Simulation summary

Ca6ZnIn [I4/mmm, tetragonal] by r2SCAN meta-GGA -> abs(CQ) for In 49.2 MHz, highest In NQR frequency 8.20 MHz
Dy2OsB6 [Pbam] by r2SCAN meta-GGA -> electronic DOS at the Fermi energy 0.068 per eV per atom
Ba5PdAu [C2/c, monoclinic] by r2SCAN meta-GGA -> Ba 5p orbital occupancy per atom 6.0, centre of gravity of the occupied Ba 5p states with respect to the Fermi energy -14.62 eV, Pd 4d orbital occupancy per atom 9.7, centre of gravity of the occupied Pd 4d states with respect to the Fermi energy -3.13 eV, Au 5d orbital occupancy per atom 9.8, centre of gravity of the occupied Au 5d states with respect to the Fermi energy -4.66 eV
Hf5GaSn3(0001) [P6_3/mcm, hexagonal] by r2SCAN meta-GGA -> surface energy 1.68 J/m²
MgHf(BO3)2 [R-3], temperature: 300 by r2SCAN meta-GGA -> κL along c at 300 K (r2SCAN-BTE) 7.79 W/mK
Ba2CoPtN [P4/mmm, tetragonal], at a pressure of 4 GPa by HSE06 hybrid DFT -> mean density of states in a window of roughly ±0.4 eV centred on EF 0.091 states/eV per atom, maximum local spin moment 1.706 μB
MgO (magnesia) [Ibam, orthorhombic], at a temperature of 300 K by r2SCAN meta-GGA -> median mean free path (MFP) of heat-conducting phonons 91 nm, median vg of heat-carrying phonons 5.1 km/s, median lifetime of heat-carrying phonons 16 ps
double perovskite Ba2TmRuO6, at a temperature of 600 K by r2SCAN meta-GGA -> cubic anharmonicity of the forces at classical thermal amplitudes as a percentage of the harmonic term 22, percentage share of four-phonon interactions in the scattering of heat-conducting phonons 20, coherences' conductivity κC as a percentage of total lattice thermal conductivity 10
InBi (indium bismuthide) [P6_3/m, hexagonal] by r²SCAN+rVV10 -> In 5s orbital occupancy per atom 1.3, centre of gravity of the occupied In 5s states with respect to the Fermi energy -4.77 eV, In 5p orbital occupancy per atom 1.7, Bi 6s orbital occupancy per atom 1.8, centre of gravity of the occupied Bi 6s states with respect to the Fermi energy -10.75 eV, Bi 6p orbital occupancy per atom 3.1
Co2RhSb3 [Immm, orthorhombic] by r²SCAN+rVV10 -> volume per atom 17.4 A^3/atom
Pd in place of Co at the interface of CoSi2(111) on Si(111), type B, 1.95×10¹⁴ per cm² by HSE06 hybrid DFT (remark: an idealized interface; the same calculation in r2SCAN failed its lab check) -> electron Schottky barrier height shift, doped minus undoped -0.18 eV
Y2ZnTiO6 [P2_1/c, monoclinic], electron transport by HSE06 + spin-orbit coupling -> maximum S²σ/τ at 300 K 5.1 ×10¹⁰ W/(m K² s), maximum S²σ/τ at 600 K 11 ×10¹⁰ W/(m K² s), maximum S²σ/τ at 900 K 14 ×10¹⁰ W/(m K² s)
Cs4BiSbCl12 [I4_1/amd, tetragonal], at a temperature of 300 K by r²SCAN+rVV10 -> single-grain lattice thermal conductivity κl (a axis, 100 nm grain) 0.33 W/mK, intragrain lattice thermal conductivity along b for a grain size of 100 nm 0.33 W/mK, κL along c in a single 100 nm grain 0.36 W/mK
ordered Hg0.2Zn0.8S0.6Se0.4(100) [Imm2, orthorhombic], 7.9 Å thin film by DFT (PBEsol) -> CBM depth below vacuum 4.18 eV
ordered In0.5Al0.5P0.75As0.25 [P-4m2, tetragonal], +1.5% axial strain in the [110] direction by PET-MAD-S 1.6 (machine-learned potential) -> lowest zone-centre optic mode frequency (negative when imaginary) 52.79 cm⁻¹
NiRh4 [R-3m] by r2SCAN meta-GGA -> E_form 0.03 eV/atom